Simulation summary

According to r2SCAN with spin–orbit coupling, holes in rhombohedral diarsenic tritelluride (remark: The undoped crystal's own electrons and holes change the coefficient by 10 μV/K or more up to 10¹⁸ per cm³ at 300 K, up to 10¹⁹ at 600 K and up to 10²⁰ at 900 K, and the second set's often at heavier doping and lower temperature too. Those values, of which some even have their sign reversed, hang on the gap, and on giving electrons and holes the same relaxation time. r2SCAN usually makes a gap too narrow. HSE06 gives these bands a gap of 0.38 eV) has a Seebeck coefficient at 900 K (doping 1e+18 per cm³) of -51 μV/K, a Seebeck coefficient at 900 K (doping 1e+19 per cm³) of -6 μV/K, a Seebeck coefficient at 900 K (doping 1e+20 per cm³) of 205 μV/K and a Seebeck coefficient at 900 K (doping 1e+21 per cm³) of 129 μV/K. At the HSE06 with spin–orbit coupling level, electrons in chalcopyrite InAlAs2 (space group I-42d) shows a Seebeck coefficient at 900 K (doping 1e+18 per cm³) of -361 μV/K, a Seebeck coefficient at 900 K (doping 1e+19 per cm³) of -193 μV/K and a Seebeck coefficient at 900 K (doping 1e+20 per cm³) of -158 μV/K. At the r2SCAN with spin–orbit coupling level, electrons in Na4P2S6 (space group C2/m) shows a Seebeck coefficient at 900 K (doping 1e+18 per cm³) of -652 μV/K, a Seebeck coefficient at 900 K (doping 1e+19 per cm³) of -454 μV/K, a Seebeck coefficient at 900 K (doping 1e+20 per cm³) of -264 μV/K and a Seebeck coefficient at 900 K (doping 1e+21 per cm³) of -102 μV/K. According to HSE06 with spin–orbit coupling, electrons in calcite-type GaBO3 (space group R-3c) has a Seebeck coefficient at 900 K (doping 1e+18 per cm³) of -587 μV/K, a Seebeck coefficient at 900 K (doping 1e+19 per cm³) of -389 μV/K, a Seebeck coefficient at 900 K (doping 1e+20 per cm³) of -200 μV/K and a Seebeck coefficient at 900 K (doping 1e+21 per cm³) of -62 μV/K.